Calculated properties

r²SCAN0 run on spinel CuRh2S4 [Fd-3m] finished: conventional cell volume (Z = 8) = 932.4 Å³
PET-OMAD-S (machine-learned potential) run on ordered Ge0.5Si0.5O2 [P2] finished: conventional cell volume = 237.4 Å³, number of atoms in the cell = 18
DFT (r2SCAN) run on Sn2PdBaGe [I4mm] finished: conventional cell volume (Z = 2) = 252.8 Å³
DFT (r2SCAN) run on Mo6SnPb [Pm-3] finished: conventional cell volume = 134.9 Å³, number of formula units Z = 1, volume per atom = 16.86 Å³